{"compound": "tetragonal SnMgO2", "space_group": "I4mm", "method": "rVV10", "lowest optical phonon frequency at Γ (imaginary shown as negative) [1/cm]": 200.0}
{"compound": "monoclinic AuAgBa2Sb2", "space_group": "Pc", "method": "SevenNet-0 (machine-learned potential)", "lowest optical phonon frequency at Γ (imaginary shown as negative) [1/cm]": 28.97}
{"compound": "InGa2Al3Sb6", "space_group": "P3m1", "system": "+2% biaxial strain in the (11-20) plane", "method": "PET-MAD-S 1.6+D3(BJ) (machine-learned potential)", "lowest optical phonon frequency at Γ (imaginary shown as negative) [1/cm]": 27.52}
{"compound": "orthorhombic RbCsO2", "space_group": "Imm2", "method": "DFT (LDA)", "lowest optical phonon frequency at Γ (imaginary shown as negative) [1/cm]": 89.46}
{"compound": "orthorhombic Ni5Mn", "space_group": "Cmmm", "system": "at the lattice parameters of TaNi5", "method": "MACE-MPA-0 (machine-learned potential)", "lowest optical phonon frequency at Γ (imaginary shown as negative) [1/cm]": 144.7}
{"compound": "Sn3SSe5", "space_group": "R3", "system": "+3.6% shear strain between [1-100] and [11-20]", "method": "r²SCAN+D3(BJ)", "lowest optical phonon frequency at Γ (imaginary shown as negative) [1/cm]": 63.91}
{"compound": "MgHfN2", "space_group": "I-42d", "method": "DFT-r2SCAN", "lowest optical phonon frequency at Γ (imaginary shown as negative) [1/cm]": 163.4, "mean electronic dielectric constant ε_∞": 5.303, "zero-frequency electronic refractive index (directional average)": 2.303, "extraordinary minus ordinary refractive index": 0.096}
{"compound": "tetragonal ZrSrO2S", "space_group": "P4mm", "method": "DFT-PBEsol", "lowest optical phonon frequency at Γ (imaginary shown as negative) [1/cm]": 141.6, "mean electronic dielectric constant ε_∞": 4.950, "average lattice thermal conductivity at 300 K [W/m-K]": 12.91, "κ_L perpendicular to c at 300 K [W/m-K]": 15.19, "lattice contribution to the c-axis thermal conductivity at 300 K [W/m-K]": 8.359, "average κ_L at 300 K (isotopically pure) [W/m-K]": 13.04}
{"compound": "α-SnS", "space_group": "Pnma", "system": "-2.4% biaxial strain in the (010) plane", "method": "DFT-r2SCAN", "lowest optical phonon frequency at Γ (imaginary shown as negative) [1/cm]": 43.92, "average lattice thermal conductivity at 300 K [W/m-K]": 2.583, "average κ_L at 300 K (isotopically pure) [W/m-K]": 2.644, "observed": "unstrained SnS (Pnma): thermal conductivity 3.03 W/(m K) (single crystal, 298 K, lattice part, before Se alloying)"}
{"compound": "tetragonal MgCaO2", "space_group": "P4/nmm", "method": "AM05", "lowest optical phonon frequency at Γ (imaginary shown as negative) [1/cm]": -110.1, "mean electronic dielectric constant ε_∞": 3.625, "zero-frequency electronic refractive index (directional average)": 1.904, "extraordinary minus ordinary refractive index": 0.090}
{"compound": "Sn5SSe2Te2", "space_group": "R3m", "method": "DFT-PBEsol", "lowest optical phonon frequency at Γ (imaginary shown as negative) [1/cm]": 13.61}
{"compound": "B3N2As", "space_group": "I-4m2", "system": "+0.75% uniaxial strain along [110]", "method": "DFT-r2SCAN", "lowest optical phonon frequency at Γ (imaginary shown as negative) [1/cm]": 273.6, "average lattice thermal conductivity at 300 K [W/m-K]": 85.57, "κ_L perpendicular to c at 300 K [W/m-K]": 100.7, "average κ_L at 300 K (isotopically pure) [W/m-K]": 88.91}
{"compound": "NaLi3Be2S4", "space_group": "Cm", "method": "PET-OMAD-S (machine-learned potential)", "lowest optical phonon frequency at Γ (imaginary shown as negative) [1/cm]": 82.41}
{"compound": "rhombohedral Na3TeO3F3", "space_group": "R3", "system": "6 GPa", "method": "MACE-MPA-0+D3(BJ) (machine-learned potential)", "lowest optical phonon frequency at Γ (imaginary shown as negative) [1/cm]": 140.9}
{"compound": "GeGa2O4", "space_group": "Ama2", "system": "-1% biaxial strain in the (010) plane", "method": "DFT-r2SCAN", "lowest optical phonon frequency at Γ (imaginary shown as negative) [1/cm]": 32.01, "mean electronic dielectric constant ε_∞": 3.565, "zero-frequency electronic refractive index (directional average)": 1.888}
{"compound": "4Hb-TaS2", "system": "+1% (0001) biaxial strain, out-of-plane dimension fixed", "method": "r²SCAN+D3(BJ)", "lowest optical phonon frequency at Γ (imaginary shown as negative) [1/cm]": 18.86}
{"compound": "rhombohedral Bi2MgTe4", "space_group": "R-3m", "method": "GFN1-xTB (tight binding)", "lowest optical phonon frequency at Γ (imaginary shown as negative) [1/cm]": 27.20}
{"compound": "orthorhombic PtCoRuW", "space_group": "Pmmm", "method": "DFT-HSE06", "lowest optical phonon frequency at Γ (imaginary shown as negative) [1/cm]": 84.92}
{"compound": "cubic Cd3Te2Cl2", "space_group": "I213", "method": "PBE0-1/3+SOC", "lowest optical phonon frequency at Γ (imaginary shown as negative) [1/cm]": 26.02}
{"compound": "tetragonal NiHfGe2", "space_group": "P4/nmm", "method": "DFT-PBEsol", "lowest optical phonon frequency at Γ (imaginary shown as negative) [1/cm]": 88.63}
{"compound": "tetragonal Be2BaAs2", "space_group": "I4/mmm", "method": "MACE-MPA-0 (machine-learned potential)", "lowest optical phonon frequency at Γ (imaginary shown as negative) [1/cm]": 86.42}
{"compound": "T-NbYO4", "system": "uniaxial [001] strain of +1.5%, laterally clamped", "method": "DFT-PBEsol", "lowest optical phonon frequency at Γ (imaginary shown as negative) [1/cm]": 98.51, "mean electronic dielectric constant ε_∞": 4.814, "zero-frequency electronic refractive index (directional average)": 2.194, "extraordinary minus ordinary refractive index": -0.063}
{"compound": "Cd2SiTe4", "space_group": "I-42m", "system": "on the lattice of Mg2SiTe4", "method": "DFT-r2SCAN", "lowest optical phonon frequency at Γ (imaginary shown as negative) [1/cm]": 42.13, "mean electronic dielectric constant ε_∞": 7.346, "zero-frequency electronic refractive index (directional average)": 2.710, "extraordinary minus ordinary refractive index": -0.039}
{"compound": "orthorhombic Ni4PtMn", "space_group": "Cmmm", "system": "-1.5% strain applied along the [100] axis", "method": "DFT-PBEsol", "lowest optical phonon frequency at Γ (imaginary shown as negative) [1/cm]": 142.1}
{"compound": "monoclinic C2H3HgClN", "space_group": "P21/m", "method": "r²SCAN+D3(BJ)", "lowest optical phonon frequency at Γ (imaginary shown as negative) [1/cm]": 33.37}
{"compound": "tetragonal AgTaHf", "space_group": "P4/nmm", "method": "DFT-PBEsol", "lowest optical phonon frequency at Γ (imaginary shown as negative) [1/cm]": 75.53}
{"compound": "orthorhombic Al3RhIr2", "space_group": "Cmmm", "system": "-1% equibiaxial strain in (001)", "method": "DFT-r2SCAN", "lowest optical phonon frequency at Γ (imaginary shown as negative) [1/cm]": 113.2}
{"compound": "tetragonal MoZnO4", "space_group": "I41/a", "system": "12 GPa", "method": "PET-OMat-S (machine-learned potential)", "lowest optical phonon frequency at Γ (imaginary shown as negative) [1/cm]": -89.41}
{"compound": "HfTi5N6", "space_group": "P-6m2", "method": "DFT-PBEsol", "lowest optical phonon frequency at Γ (imaginary shown as negative) [1/cm]": 80.51, "phonon contribution to the basal-plane electrical resistivity at 300 K [μΩ·cm]": 29.12, "phonon-induced electrical resistivity in the c direction at 300 K [μΩ·cm]": 9.872, "electron-phonon mass enhancement parameter λ": 0.398, "conduction-electron mean free path at 300 K [nm]": 7.315}
{"compound": "cubic ZnRu2W", "space_group": "Fm-3m", "system": "2.5 GPa", "method": "DFT-HSE06", "lowest optical phonon frequency at Γ (imaginary shown as negative) [1/cm]": 143.1}
{"compound": "trigonal Ga2In2PAs3", "space_group": "P3m1", "system": "+3.6% strain applied along the [0001] axis", "method": "DFT-r2SCAN", "lowest optical phonon frequency at Γ (imaginary shown as negative) [1/cm]": 41.33}
{"compound": "FeCo3Pt2", "space_group": "P2/m", "method": "DFT-PBEsol", "lowest optical phonon frequency at Γ (imaginary shown as negative) [1/cm]": 73.26}